Calculated properties

| crystal | space group | functional | result | measured |
|---|---|---|---|---|
| Y3AuS6 | P-1 | DFT-r2SCAN | energy above the convex hull 66 meV/atom; atomization energy per atom 5.12 eV atom⁻¹; ρ 4.72 g/cm3; ΔEf with SOC -1.771 eV atom⁻¹ | - |
| PuCsBr2Cl6 | P-1, No. 2 | r2SCAN+U | energy above the convex hull 71 meV/atom; ρ 3.47 g/cm3 | - |
| Ni5NbP6O24 | R3, No. 146 | r2SCAN+U | energy above the convex hull 116 meV/atom; ρ 3.66 g/cm3 | - |
| RuZrI6 | P31m, No. 157 | r2SCAN+rVV10 | energy above the convex hull 0.0 meV/atom; atomization energy per atom 3.39 eV atom⁻¹; ρ 5.50 g/cm3; ΔEf with SOC -0.700 eV atom⁻¹ | - |
| SnCs2IBrCl2 | I4mm, No. 107 | r2SCAN+rVV10 | energy above the convex hull 7 meV/atom; atomization energy per atom 3.17 eV atom⁻¹; ρ 3.90 g/cm3; ΔEf with SOC -1.651 eV atom⁻¹ | - |
| SnBiKI6 | P312, No. 149 | r2SCAN+rVV10 | energy above the convex hull 32 meV/atom; atomization energy per atom 2.49 eV atom⁻¹; ρ 4.61 g/cm3; ΔEf with SOC -0.705 eV atom⁻¹ | - |
| SnAg2Cs2S4 | P42/mcm, No. 132 | r2SCAN+rVV10 | energy above the convex hull 57 meV/atom; atomization energy per atom 3.40 eV atom⁻¹; ρ 4.60 g/cm3; ΔEf with SOC -0.772 eV atom⁻¹ | SnAg2Cs2S4 (orthorhombic): density = 4.796 g/cm³ (calculated from X-ray cell) |
| Ti2IBr3 | Pmn21, No. 31 | r2SCAN+U+rVV10 | energy above the convex hull 10 meV/atom; ρ 4.35 g/cm3; ΔEf with SOC -1.336 eV atom⁻¹ | - |
| Y2ZrSe5 | Cmcm | r2SCAN+rVV10 | energy above the convex hull 119 meV/atom; atomization energy per atom 5.36 eV atom⁻¹; ρ 4.55 g/cm3 | - |
| AcCs3Sb2O6 | P-3m1, No. 164 | r2SCAN+rVV10 | energy above the convex hull 0.0 meV/atom; atomization energy per atom 4.58 eV atom⁻¹; ρ 5.66 g/cm3; ΔEf with SOC -2.175 eV atom⁻¹ | - |
| SnAl2OBr6 | P21/c, No. 14 | r2SCAN+rVV10 | energy above the convex hull 1 meV/atom; atomization energy per atom 3.75 eV atom⁻¹; ρ 3.71 g/cm3; ΔEf with SOC -1.475 eV atom⁻¹ | - |
| Rb2Cu3(SeO3)4 | P-1 | r2SCAN+U | energy above the convex hull 0.0 meV/atom; ρ 4.39 g/cm3 | - |
| In2MgSe2S2 | R-3m, No. 166 | r2SCAN+rVV10 | energy above the convex hull 9 meV/atom; atomization energy per atom 3.65 eV atom⁻¹; ρ 4.43 g/cm3 | - |
| C12H20N2O2 | C2/c, No. 15 | r2SCAN+rVV10 | energy above the convex hull 217 meV/atom; atomization energy per atom 4.43 eV atom⁻¹; ρ 1.33 g/cm3 | - |
| SrPF7 | P-1, No. 2 | DFT-r2SCAN | energy above the convex hull 0.0 meV/atom; atomization energy per atom 4.59 eV atom⁻¹; ρ 3.56 g/cm3 | - |
| CaSeHI | P63mc, No. 186 | r2SCAN+rVV10 | energy above the convex hull 40 meV/atom; atomization energy per atom 3.42 eV atom⁻¹; ρ 3.53 g/cm3; ΔEf with SOC -1.234 eV atom⁻¹ | - |
| Fr4USe5 | I4 | r2SCAN+rVV10 | energy above the convex hull 34 meV/atom; ρ 6.15 g/cm3; ΔEf with SOC -1.315 eV atom⁻¹ | - |
| BiEu3Pb4O14 | R-3m, No. 166 | DFT-r2SCAN | energy above the convex hull 3 meV/atom; atomization energy per atom 4.53 eV atom⁻¹; ρ 9.03 g/cm3; ΔEf with SOC -1.748 eV atom⁻¹ | - |
| Tl5At2Br3 | C2/m, No. 12 | r2SCAN+rVV10 | energy above the convex hull 39 meV/atom; ρ 7.13 g/cm3; ΔEf with SOC -0.663 eV atom⁻¹ | - |
| SnRaK2Te4 | I-42m, No. 121 | r2SCAN+rVV10 | energy above the convex hull 0.0 meV/atom; atomization energy per atom 3.26 eV atom⁻¹; ρ 5.13 g/cm3; ΔEf with SOC -1.129 eV atom⁻¹ | - |
| Sc2Ba3S6 | I4/mmm, No. 139 | r2SCAN+rVV10 | energy above the convex hull 55 meV/atom; atomization energy per atom 5.41 eV atom⁻¹; ρ 3.83 g/cm3 | - |
| LiHI | C2/m, No. 12 | r2SCAN+rVV10 | energy above the convex hull 29 meV/atom; atomization energy per atom 2.69 eV atom⁻¹; ρ 2.87 g/cm3; ΔEf with SOC -0.872 eV atom⁻¹ | - |
| MgCuP2O7 | P-1, No. 2 | DFT-r2SCAN | energy above the convex hull 0.0 meV/atom; atomization energy per atom 5.24 eV atom⁻¹; ρ 3.69 g/cm3 | - |
| GdSeCl | Pmmn | r2SCAN+rVV10 | energy above the convex hull 40 meV/atom; atomization energy per atom 5.13 eV atom⁻¹; ρ 5.15 g/cm3 | - |